Computed values

| formula | symmetry | method | result |
|---|---|---|---|
| Cs2Ge2Se5 | C2/c | r²SCAN+rVV10 | electron density of states mass 0.47 m_e; effective density of conduction states at 300 K 8.2e+18 per cm³; distance to the next conduction band 0.07 eV; hole mass 4.1 m_e; hole density of states mass 5.5 m_e; effective density of valence states at 300 K 3.3e+20 per cm³ |
| tetragonal In2GeTe | I-42d | r²SCAN+rVV10 | electron density of states mass 0.023 m_e; effective density of conduction states at 300 K 8.8e+16 per cm³; distance to the next conduction band 1.14 eV; hole mass 0.37 m_e; hole density of states mass 1.1 m_e; effective density of valence states at 300 K 2.8e+19 per cm³ |
| C12H16O3S | P21 | r²SCAN+rVV10 | electron density of states mass 13 m_e; effective density of conduction states at 300 K 1.1e+21 per cm³; distance to the next conduction band 0.00 eV; hole density of states mass 23 m_e; effective density of valence states at 300 K 2.7e+21 per cm³; distance to the next valence band 0.00 eV |
| orthorhombic Sr4Fe4O11 | Pnnm | r²SCAN+U | electron density of states mass 1.1 m_e; effective density of conduction states at 300 K 3e+19 per cm³; distance to the next conduction band of its spin 0.35 eV; hole mass 1.3 m_e; hole density of states mass 3.8 m_e; effective density of valence states at 300 K 1.9e+20 per cm³ |
| orthorhombic W2O3(PO4)2 | Pnma | r²SCAN | electron density of states mass 5.0 m_e; effective density of conduction states at 300 K 2.8e+20 per cm³; distance to the next conduction band 0.00 eV; hole mass 7.0 m_e; hole density of states mass 9.4 m_e; effective density of valence states at 300 K 7.2e+20 per cm³ |
| DyBi2O4Cl | P4/mmm | r²SCAN | electron density of states mass 0.30 m_e; effective density of conduction states at 300 K 4.1e+18 per cm³; distance to the next conduction band 2.29 eV; hole mass 1.1 m_e; hole density of states mass 2.0 m_e; effective density of valence states at 300 K 7.2e+19 per cm³ |
| trigonal BaPa2S6 | P-31m | r²SCAN+rVV10 | electron density of states mass 6.4 m_e; effective density of conduction states at 300 K 4.1e+20 per cm³; distance to the next conduction band 0.00 eV; hole mass 0.92 m_e; hole density of states mass 0.90 m_e; effective density of valence states at 300 K 2.1e+19 per cm³ |
| rhombohedral calcium bismuthide | R-3c | r²SCAN+rVV10 | electron density of states mass 0.17 m_e; effective density of conduction states at 300 K 1.8e+18 per cm³; distance to the next conduction band 0.63 eV; hole mass 0.71 m_e; hole density of states mass 2.0 m_e; effective density of valence states at 300 K 7.4e+19 per cm³ |
| Er5O4(SeO3)2Cl3 | C2/m | r²SCAN | electron density of states mass 3.5 m_e; effective density of conduction states at 300 K 1.6e+20 per cm³; distance to the next conduction band 0.26 eV; hole mass 1.9 m_e; hole density of states mass 7.0 m_e; effective density of valence states at 300 K 4.7e+20 per cm³ |
| KCo(HCO2)3 | P6322 | r²SCAN+U | electron density of states mass 17 m_e; effective density of conduction states at 300 K 1.7e+21 per cm³; distance to the next conduction band of its spin 0.84 eV; hole density of states mass 31 m_e; effective density of valence states at 300 K 4.4e+21 per cm³; distance to the next valence band of its spin 0.00 eV |
| tetragonal K2CoH5 | P4/mmm | r²SCAN | electron density of states mass 6.5 m_e; effective density of conduction states at 300 K 4.1e+20 per cm³; distance to the next conduction band 1.86 eV; hole mass 19 m_e; hole density of states mass 35 m_e; effective density of valence states at 300 K 5.2e+21 per cm³ |
| BaCu2Ge3O9·H2O | Cmcm | r²SCAN | electron density of states mass 4.3 m_e; effective density of conduction states at 300 K 2.2e+20 per cm³; distance to the next conduction band of its spin 0.00 eV; distance to the conduction bottom of the other spin 0.84 eV; hole mass 2.6 m_e; hole density of states mass 6.2 m_e |
| tetragonal CsMn4Cl9 | I41/a | r²SCAN+U+rVV10 | electron density of states mass 9.2 m_e; effective density of conduction states at 300 K 7e+20 per cm³; distance to the next conduction band of its spin 0.00 eV; hole mass 20 m_e; hole density of states mass 14 m_e; effective density of valence states at 300 K 1.3e+21 per cm³ |
| monoclinic TlAgCuBr3 | P21/m | r²SCAN+rVV10 | electron density of states mass 0.48 m_e; effective density of conduction states at 300 K 8.3e+18 per cm³; distance to the next conduction band 0.63 eV; hole mass 5.4 m_e; hole density of states mass 8.9 m_e; effective density of valence states at 300 K 6.6e+20 per cm³ |
| monoclinic FrAuCl4 | C2/c | r²SCAN+rVV10 | electron density of states mass 5.9 m_e; effective density of conduction states at 300 K 3.6e+20 per cm³; distance to the next conduction band 0.13 eV; hole mass 3.0 m_e; hole density of states mass 5.1 m_e; effective density of valence states at 300 K 2.9e+20 per cm³ |
| tetragonal FrNa2NbSe4 | I-42m | r²SCAN+rVV10 | electron density of states mass 1.0 m_e; effective density of conduction states at 300 K 2.7e+19 per cm³; distance to the next conduction band 0.18 eV; hole mass 2.1 m_e; hole density of states mass 5.8 m_e; effective density of valence states at 300 K 3.5e+20 per cm³ |
| monoclinic CsIn2TiBr6 | Cm | r²SCAN+U+rVV10 | electron density of states mass 13 m_e; effective density of conduction states at 300 K 1.1e+21 per cm³; distance to the next conduction band of its spin 0.04 eV; hole mass 0.38 m_e; hole density of states mass 0.58 m_e; effective density of valence states at 300 K 1.1e+19 per cm³ |
| EuCO3 | Pnma | r²SCAN | electron density of states mass 0.68 m_e; effective density of conduction states at 300 K 1.4e+19 per cm³; distance to the next conduction band of its spin 0.65 eV; distance to the conduction bottom of the other spin 0.18 eV; hole mass 39 m_e; hole density of states mass 22 m_e |
| orthorhombic Sr3GaN3 | Pnma | r²SCAN | electron density of states mass 0.28 m_e; effective density of conduction states at 300 K 3.8e+18 per cm³; distance to the next conduction band 0.22 eV; hole mass 1.8 m_e; hole density of states mass 5.1 m_e; effective density of valence states at 300 K 2.9e+20 per cm³ |
| monoclinic AlSBr | C2/m | r²SCAN+rVV10 | electron density of states mass 2.0 m_e; effective density of conduction states at 300 K 7.3e+19 per cm³; distance to the next conduction band 0.56 eV; hole mass 1.6 m_e; hole density of states mass 6.0 m_e; effective density of valence states at 300 K 3.7e+20 per cm³ |
| cubic Ra2PtThO6 | Fm-3m | r²SCAN | electron density of states mass 4.1 m_e; effective density of conduction states at 300 K 2.1e+20 per cm³; distance to the next conduction band 0.00 eV; hole mass 2.5 m_e; hole density of states mass 11 m_e; effective density of valence states at 300 K 8.8e+20 per cm³ |
| distorted perovskite strontium hafnium sulfide | - | r²SCAN | electron density of states mass 0.67 m_e; effective density of conduction states at 300 K 1.4e+19 per cm³; distance to the next conduction band 0.08 eV; hole mass 0.60 m_e; hole density of states mass 0.67 m_e; effective density of valence states at 300 K 1.4e+19 per cm³ |
| Ba2GeAs2 | P21/c | r²SCAN+rVV10 | electron density of states mass 1.7 m_e; effective density of conduction states at 300 K 5.8e+19 per cm³; distance to the next conduction band 0.08 eV; hole mass 0.91 m_e; hole density of states mass 0.85 m_e; effective density of valence states at 300 K 2e+19 per cm³ |
| CsPbSeF | R-3m | r²SCAN+rVV10 | electron density of states mass 6.5 m_e; effective density of conduction states at 300 K 4.1e+20 per cm³; distance to the next conduction band 0.35 eV; hole mass 0.92 m_e; hole density of states mass 3.9 m_e; effective density of valence states at 300 K 1.9e+20 per cm³ |